{"compound": "beta-TeO3", "system": "T = 600 K", "method": "r2SCAN", "lattice thermal conductivity [W/(m K)]": 26, "isotopically pure lattice thermal conductivity [W/(m K)]": 27, "lattice thermal conductivity in 100 nm grains [W/(m K)]": 17, "lattice thermal diffusivity [mm²/s]": 8.1, "isochoric heat capacity [MJ/(m³ K)]": 3.25, "heat capacity weighted anharmonic linewidth percent of frequency": 1.6}
{"compound": "Sn2Sc6O", "space_group": "P-3m1, #164", "method": "r2SCAN", "elastic constant (C11) [GPa]": 157, "elastic constant (C12) [GPa]": 58.3, "elastic constant (C13) [GPa]": 42.6, "elastic constant (C33) [GPa]": 164, "elastic constant (C44) [GPa]": 43.7, "elastic constant (C14) [GPa]": -2.7}
{"compound": "NbFr3TeS3", "space_group": "R3m, #160", "method": "r²SCAN+rVV10", "mean Bader basin volume (Fr) [Å³]": 44.2, "mean Bader basin volume (Nb) [Å³]": 15.5, "mean Bader basin volume (Te) [Å³]": 49.1, "mean Bader basin volume (S) [Å³]": 39.6}
{"compound": "CuInS2(110) with a CoB(210) overlayer", "method": "r²SCAN+rVV10", "shortest distance across [Å]": 2.01, "interface dipole [eV]": 0.43}
{"compound": "CrKBrCl2", "space_group": "P4/mmm, #123", "method": "r²SCAN+U+rVV10", "electrons per atom (filled shells, Cl 3p)": 5.6, "band centre from the Fermi level (filled shells, Cl 3p) [eV]": -4.32}
{"compound": "Mn3Mo2Ge3", "space_group": "P63/mcm, #193", "method": "r2SCAN", "energy of formation [eV per atom]": -0.14}
{"compound": "GaScBa2O5", "space_group": "Imma, #74", "method": "r2SCAN", "field gradient Vzz (Ba) [×10²¹ V/m²]": 10.3, "field gradient's asymmetry (Ba)": 0.52, "quadrupole coupling size (Ba) [MHz]": 58.9, "highest NQR line (Ba) [MHz]": 30.8, "field gradient Vzz (Sc) [×10²¹ V/m²]": 4.95, "field gradient's asymmetry (Sc)": 0.24}
{"compound": "ZnAuTi", "space_group": "P-6m2, #187", "method": "r2SCAN", "resistivity times mean free path along worst axis [×10⁻¹⁶ Ω m²]": 26.0}